Task: estimate the PBEsol result for trigonal As2 In3 Sb1 (#156).
Answer: unit-cell volume (Z = 1) 182.1 Å³ and volume per atom 30.34 Å³

Task: estimate the r2SCAN result for Ba2SiTe4 (P21/m).
Answer: unit-cell volume (Z = 2) 535.1 Å³

Q: What does HSE06 give for In5Ga2P3Sb4 (R3m)?
A: The unit-cell volume (hexagonal axes, Z = 3) is 1233 Å³ and the volume per atom is 29.36 Å³.

Task: estimate the r²SCAN+rVV10 result for monoclinic Cs2 Ge1 S1 Te2 (#12).
Answer: unit-cell volume 984.5 Å³ and number of formula units Z 4

Task: estimate the PBE+D3(BJ) result for trigonal Mo2 S1 Se1 Te2 (#156).
Answer: unit-cell volume 126.3 Å³ and number of atoms in the cell 6

Q: What does PET-OMat-S (machine-learned potential) give for beta1-Cu3Al (Fm-3m)?
A: The unit-cell volume (Z = 4) is 198.2 Å³.

Task: estimate the PBEsol result for rhombohedral Nb1 O3 Sr1 (#166).
Answer: unit-cell volume (hexagonal axes, Z = 3) 194.6 Å³

Q: What does r²SCAN+rVV10 give for monoclinic Cd1 Cu2 Ge1 S4 (#7)?
A: The unit-cell volume is 313.0 Å³ and the number of atoms in the cell is 16.

Task: estimate the PBEsol result for monoclinic C2 Hf5 N4 Ti1 (#12).
Answer: unit-cell volume 271.2 Å³, number of formula units Z 2 and volume per atom 11.30 Å³

Q: What does BLYP give for tetragonal Cd1 O4 Zn3 (#115)?
A: The unit-cell volume is 109.5 Å³ and the number of formula units Z is 1.

Task: estimate the r²SCAN0 result for B2 YIr (#221).
Answer: unit-cell volume (2 atoms) 39.62 Å³

Task: estimate the HISS result for rhombohedral Ce1 Ni1 O3 (#167) (remark: doubtful).
Answer: unit-cell volume (hexagonal axes, 30 atoms) 341.3 Å³